First-principles data

formula	symmetry	case	theory	remark	result
pyrochlore Hg2Nb2O7	-	-	DFT (r2SCAN)	-	crystallographic density Dx 8.06 g/cc; ΔE vs. competing phases -11 meV/atom; atomization energy per atom 5.06 eV atom⁻¹
Hf3Zr4TiN8	R-3m	-	DFT (r2SCAN)	-	average volume of hafnium atoms by Bader partitioning 10.7 Å³; average volume of zirconium atoms by Bader partitioning 11.6 Å³; average volume of titanium atoms by Bader partitioning 8.6 Å³; average volume of nitrogen atoms by Bader partitioning 12.3 Å³
Mg5NiPt4	P4/mmm	-	DFT (r2SCAN)	-	spectral width of the hyperbolic regime 0.00 eV; mean imaginary part of the interband dielectric function from 800 to 2500 nm 26
chromium pentafluoride	Pbcm	(010)-oriented surface, outermost layer a half layer of F, subsurface F, from the bulk band edges	hybrid DFT (HSE06)	-	valence band maximum below the vacuum level 11.08 eV
Li4SrP2	R-3m	holes in the valence band	HSE06 + spin-orbit coupling	-	max. power factor/τ (T = 300 K) 8.6 ×10¹⁰ W/(m K² s); max. power factor/τ (T = 600 K) 22 ×10¹⁰ W/(m K² s); max. power factor/τ (T = 900 K) 38 ×10¹⁰ W/(m K² s)
Cs3B6H12S4Br	P6_3mc	-	DFT (r2SCAN)	-	calculated bandgap energy 5.44 eV
YAu4Ga	P2/m	-	DFT (r2SCAN)	-	Y-site Vzz -3.69 ×10²¹ V/m²; electric field gradient asymmetry η at the yttrium nucleus 0.06; Ga-site Vzz 8.82 ×10²¹ V/m²; electric field gradient asymmetry η at the gallium nucleus 0.31; magnitude of CQ(Ga) 36.5 MHz; highest NQR transition frequency for Ga 18.5 MHz
CaZn(CO3)2	R-3	Al on Zn's site	r2SCAN with HSE06 band edges	further charges may be stable	ε(0/+) − Ev 4.37 eV; Ec − ε(0/+) 1.81 eV